First-principles data

When CsAlF4 (No. 189) is calculated with r²SCAN, the maximum electromechanical coupling coefficient k_t² is 0.1 %, the maximum longitudinal piezoelectric strain coefficient is 1.5 pC/N, the largest e_33 over all crystal orientations is 0.06 C/m2, the largest transverse piezoelectric stress coefficient e31,f of a film clamped in plane is 0.08 C/m2, the maximum piezoelectric voltage constant g_33 is 29.9 mV m/N and the (e31,f²/ε)_max is 0.1 GPa.